Computed values

Ni9Zn2Al (No. 123) | r²SCAN | bulk elastic modulus 196 GPa